Computed values

The V_In defect in InAlTe3 (Cc, monoclinic) (optimal growth conditions for forming the defect) was studied in r²SCAN+rVV10 with HSE06 band edges, where its formation energy at the VBM for charge state +1 equals 1.16 eV, its formation energy at the VBM for charge state -1 equals 1.90 eV, its formation energy at the VBM for charge state -2 equals 2.90 eV and its formation energy at the VBM for charge state -3 equals 4.10 eV.
Within DFT (r2SCAN), Cu2IrGa (P4/mmm, tetragonal) is found to have a C11 of 282 GPa, a C12 of 188 GPa, a C13 of 151 GPa, a C33 of 274 GPa, a C44 of 105 GPa and a C66 of 111 GPa.
Within DFT (r2SCAN), GaAl3O6 (R32, rhombohedral) is found to have an E_f of -2.99 eV atom⁻¹.
SrLaAsSe (R3m, rhombohedral) was studied in r²SCAN+rVV10, where its r.m.s. amplitude of thermal vibration of Se along the c-axis at T = 298 K equals 0.091 angstrom and its √⟨u_⊥c²⟩ of Se at 298 K equals 0.094 angstrom.
Within r²SCAN+U+rVV10, NiH2I2 (C2/m, monoclinic) is found to have a θCW of 51 K.
the cubic AlAs(100)/tetragonal Ga2AsP(001) [zincblende (100)] interface, lattice match 4 was studied in r²SCAN+rVV10 with dielectric-dependent hybrid r²SCAN band edges (remark: not checked against measurements), where its hole barrier from the film into the substrate equals -0.44 eV and its electron barrier from the substrate into the film equals -0.04 eV.
Al5NAs2Sb2 (R3m, rhombohedral) was studied in DFT-LDA, where its electronic DOS in a window of about ±0.2 eV centered on the Fermi energy equals 0.107 states/eV per atom.
Within PET-OMat-S (machine-learned potential), RbIrSe2 (P-3m1) is found to have a bulk modulus of 54 GPa.
Within DFT (r2SCAN), NiRhP (P-62m, hexagonal) is found to have a reflectance (λ = 450 nm) of 45 %, a reflectance (λ = 550 nm) of 51 %, a reflectance (λ = 633 nm) of 56 % and a reflectance (λ = 650 nm) of 57 %.
Within DFT (r2SCAN), GaPoCl (Pnnm, orthorhombic) is found to have a bandgap (r2SCAN, SOC not included) of 1.87 eV.
Within hybrid DFT (HSE06), the C_N-Ga_Al associate in wurtzite AlN (P6_3mc, hexagonal) (remark: C_N–Ga_Al(+5) may not be converged) is found to have a metastable (4+/5+) level relative to the valence band maximum of 0.51 eV and a metastable (4+/5+) level's depth below the conduction band minimum of 5.09 eV.
ScPt2Zn4 (P4_2/mnm, tetragonal) was studied in DFT (r2SCAN), where its ε″ (interband, 0.5 eV) equals 70, its ε″ (interband, 0.75 eV) equals 52, its ε″ (interband, 1 eV) equals 38, its ε″ (interband, 1.25 eV) equals 28, its ε″ (interband, 1.5 eV) equals 23 and its ε″ (interband, 2 eV) equals 16.
Ca3Ni7Zn2 (R-3m, rhombohedral) was studied in DFT (r2SCAN), where its unscreened free-electron (Drude) plasma energy equals 2.61 eV, its lowest of the three principal unscreened plasma energies equals 2.40 eV, its energy of the lowest plasmon mode equals 11.56 eV, its Q_LSP (−ε′/ε″) at 633 nm equals 0.42, its solar absorptance αs (opaque) equals 38 % and its T_lum (film thickness 10 nm) equals 30 %.
The (103) facet of SrCu2(BO3)2 (I-42m, tetragonal) (outermost layer SrCu2(BO3)2, subsurface O, from the bulk band edges) was studied in DFT (r2SCAN), where its surface ionization potential (IP) equals 4.60 eV.
K4PdO4 (I4/m) was studied in DFT (r2SCAN), where its site-projected magnetic moment of Pd equals 0.66 μB and its site-projected magnetic moment of O equals 0.28 μB.
CrMn3 (P-4m2, tetragonal) was studied in DFT (r2SCAN), where its optical absorption per unit volume of a small spherical particle in water between 400 and 700 nm equals 13 μm²/μm³ and its optical absorption per unit volume of a small spherical particle in water between 700 and 1350 nm equals 5.5 μm²/μm³.
Within DFT (r2SCAN), LiGaAlO2N (Cmc21) is found to have an effective mass of electrons of 0.37 m_0.
BaMg2AuZn (I4mm, tetragonal) was studied in hybrid DFT (HSE06), where its E_f equals -0.37 eV atom⁻¹.
Within DFT (r2SCAN), BaCu2As4 (Fddd) is found to have an average interband ε₂ between 800 and 2500 nm of 13.
ScAgAl (P-62m, hexagonal) was studied in DFT (r2SCAN), where its hyperbolic bandwidth equals 0.25 eV and its average interband ε₂ between 800 and 2500 nm equals 40.
Within PET-OMat-S (machine-learned potential), MgVO3 (Cmcm) (+1.6% biaxial strain in the (100) plane) is found to have a ΔE vs. the undeformed cell of 5.589 meV/atom and a direction-averaged in-plane stress σip (positive for tension) of 3.773 GPa.
CrVO4-type TiPO4 was studied in r²SCAN+U, where its electron effective mass along the b axis equals 3.7 m_0, its electron effective mass me* along the a direction equals 4.6 m_0 and its electron effective mass me* along the c direction equals 7.3 m_0.
Within r²SCAN+SOC, CrTi4Se8 (R-3m, rhombohedral) is found to have a magnetic anisotropy energy density of -0.21 MJ/m³, a magnetic anisotropy energy (MAE) of -0.075 meV per magnetic atom and a spin contribution to the magnetization of 0.23 T.
Li2CrO2 (P-3m1, trigonal) was studied in MACE-MPA-0 (machine-learned potential) (remark: not the ground state; without LO-TO splitting), where its highest Γ-point phonon frequency equals 693 cm^-1.
Sr4AsBr5 (C2/m, monoclinic) was studied in r²SCAN+rVV10 shifted to the HSE06 gap, where its refractive index approximately perpendicular to (001) at a wavelength of 589 nm equals 2.00, its RI at 589 nm (vibration direction 4° from a) equals 2.04 and its n (E ∥ b, λ = 589 nm) equals 2.09.
Within DFT-LDA, CS2 (P4_2/mnm, tetragonal) (at 1 gigapascals) is found to have a lowest zone-center optical phonon frequency (negative if imaginary) of 72.92 cm^-1.
Ca3LaRh (C2/m, monoclinic) was studied in DFT (r2SCAN), where its EFG tensor eigenvalue Vzz for La equals 14.2 ×10²¹ V/m², its EFG asymmetry parameter η at the La site equals 0.45, its magnitude of the La quadrupole coupling constant equals 70.6 MHz, its highest ν_NQR(La) equals 14.8 MHz, its EFG tensor eigenvalue Vzz for Rh equals 15.1 ×10²¹ V/m² and its EFG asymmetry parameter η at the Rh site equals 0.60.
Within vdW-DF-cx, MgTiZnGa (Pmmm, orthorhombic) is found to have an electronic DOS in a window of about ±0.2 eV centered on the Fermi energy of 0.456 states/eV per atom and a mean Fermi velocity ⟨vF⟩ of 4.321 10⁵ m/s.
Ba3In2As4 (Pnnm, orthorhombic) was studied in hybrid DFT (HSE06), where its calculated minimum direct band gap equals 0.72 eV and its calculated band gap with SOC equals 0.68 eV.
Within DFT (r2SCAN), NaZnAsO4 (P6_3, hexagonal) is found to have a magnitude of the As quadrupole coupling constant of 9.45 MHz and a highest ν_NQR(As) of 5.17 MHz.
Pb4STe3 (C2/m, monoclinic) was studied in DFT (PBEsol), where its lowest zone-center optical phonon frequency (negative if imaginary) equals 33.98 cm^-1.
CaAuIn3 (P2_1/m, monoclinic) was studied in DFT (r2SCAN), where its ε″ (interband, 0.5 eV) equals 70, its ε″ (interband, 0.75 eV) equals 47, its ε″ (interband, 1 eV) equals 47, its ε″ (interband, 1.25 eV) equals 38, its ε″ (interband, 1.5 eV) equals 33 and its ε″ (interband, 2 eV) equals 25.